DFT results

* Cu2As [P4/nmm]: r2SCAN (ρλ)_max (worst transport axis) 13.3 ×10⁻¹⁶ Ω m²